DFT results

Calculations on orthorhombic intermetallic La₃Ru₂Zn₉ (Immm) with r²SCAN yield an electronic density of states at the Fermi level N(EF) of 0.61 per eV per atom.
Calculations on Heusler Pd₂SnZr with r²SCAN yield an electronic density of states at the Fermi level N(EF) of 0.41 per eV per atom.
With r²SCAN, we obtain for hexagonal intermetallic CaMg₆In₄ (P6̄m2) an electronic density of states at the Fermi level N(EF) of 0.31 per eV per atom.
Calculations on rhombohedral intermetallic Ca₄InGa₂ (R3̄m) with r²SCAN yield an electronic density of states at the Fermi level N(EF) of 0.42 per eV per atom.
Calculations on W2Rh3Zn (P4/mmm) with r²SCAN yield an electronic density of states at the Fermi level N(EF) of 0.48 per eV per atom.
With r²SCAN, we obtain for orthorhombic Ir₂NbSi (iridium niobium silicide) (Cmcm) an electronic density of states at the Fermi level N(EF) of 0.40 per eV per atom.
With r²SCAN, we obtain for Mo4ZnAlC2 (P-6m2) an electronic density of states at the Fermi level N(EF) of 0.43 per eV per atom.
With r²SCAN, we obtain for CaRh4In6 (I-42m) an electronic density of states at the Fermi level N(EF) of 0.55 per eV per atom.
With r²SCAN, we obtain for rhombohedral K₂O₁₂ScTe₃ (R3̄m) an electronic density of states at the Fermi level N(EF) of 0.30 per eV per atom.
Calculations on cubic Cu₃MgFe₄O₁₂ (copper magnesium iron oxide) (Im3̄) with r2SCAN+U yield an electronic density of states at the Fermi level N(EF) of 0.087 per eV per atom.
Calculations on cubic Hf₄Ni₇Ge₆ (hafnium nickel germanide) (Im3̄m) with r²SCAN yield an electronic density of states at the Fermi level N(EF) of 0.71 per eV per atom.
With r²SCAN, we obtain for monoclinic intermetallic Y₃Pd₂Au (P2₁/m) an electronic density of states at the Fermi level N(EF) of 0.64 per eV per atom.
Calculations on AuZn3 (Pm-3n) with r²SCAN yield an electronic density of states at the Fermi level N(EF) of 0.25 per eV per atom.
With r²SCAN, we obtain for monoclinic Mg₂ScHf₃N₆ (magnesium scandium hafnium nitride) (C2/m) an electronic density of states at the Fermi level N(EF) of 0.11 per eV per atom.
Calculations on ThPa2Fe (Cmcm) with r²SCAN yield an electronic density of states at the Fermi level N(EF) of 1.18 per eV per atom.
With r²SCAN, we obtain for orthorhombic intermetallic BaPtZn₂Ga (Imm2) an electronic density of states at the Fermi level N(EF) of 0.43 per eV per atom.